Simulation summary

At the DFT (r2SCAN) level, rhombohedral KNaPt5Cu2 (space group R-3m) shows a density of 12.36 g/cm³, a cohesive energy of 4.49 eV/atom and a states at Fermi level of 0.44 per eV per atom.
In experiments on HfFe2 (Fd-3m), the saturation moment per atom is 0.973 μB (MgCu2 type). At the DFT (r2SCAN) level, cubic Laves phase HfFe2 shows a largest atomic moment of 2.46 μB, a magnetisation of 0.99 T, a size of the spin polarisation at Fermi level of 5 % and a lead of parallel spins over the best other order of 174 meV per magnetic atom.